1. La$_2$FeGe$_4$ (space group Amm2): PBEsol+DMFT electronic specific-heat coefficient γ 32.095 mJ/(mol K²)
2. FeS$_2$I (space group C2/m), +3% biaxial strain in the (001) plane: PBEsol+DMFT electronic specific-heat coefficient γ 13.152 mJ/(mol K²)
3. Si$_{0.217}$C$_{0.783}$:H glass (8 at.% H, 2.715 g/cm3): r2SCAN+rVV10 (remark: a learned potential made the glass) vibrational entropy (300 K) 0.873 k_B per atom, zero-point energy (ZPE) 151 meV/atom
4. CuAu (space group Pmma): r²SCAN energy above the convex hull 0.0 meV/atom, cohesive energy 3.71 eV/atom, Fermi-level density of states 0.30 per eV per atom, Sommerfeld parameter γ from the bare DOS at E$_F$ 1.40 mJ/(mol K²), theoretical density 14.87 g/cm^3, ΔH$_f$ (incl. SOC) -0.065 eV/atom [expt.: CuAu (CuAu I, P4/mmm): formation enthalpy = -17.9 kJ/mol (298 K); CuAu (tetra-auricupride, P4/mmm): density = 15.03 g/cm³]
5. C$_4$H$_4$BrN$_2$NaO$_3$ (space group C2/c): r2SCAN+rVV10 vibrational entropy at 50 K 28 J/(mol K), vibrational entropy at 100 K 78 J/(mol K), vibrational entropy at 200 K 159 J/(mol K), vibrational entropy at 298 K 222 J/(mol K), vibrational entropy at 600 K 375 J/(mol K), vibrational entropy at 1000 K 522 J/(mol K)
6. Hf3TaMn4 (space group P4/mmm), (110) surface, 6.6 Å film: PBEsol+DMFT electronic specific-heat coefficient γ 85.84 mJ/(mol K²)
7. SrCa$_2$Al$_2$Ge$_2$ (space group Immm): r²SCAN energy above the convex hull 0.0 meV/atom, cohesive energy 3.60 eV/atom, Fermi-level density of states 0.25 per eV per atom, Sommerfeld parameter γ from the bare DOS at E$_F$ 4.06 mJ/(mol K²), theoretical density 3.36 g/cm^3
8. Si-Y-Al-O-N glass (cation ratio Si:Y:Al = 40:32:28, N/(N+O) = 0.13): r2SCAN+rVV10 (remark: a learned potential made the glass) vibrational entropy (300 K) 1.91 k_B per atom, zero-point energy (ZPE) 88.1 meV/atom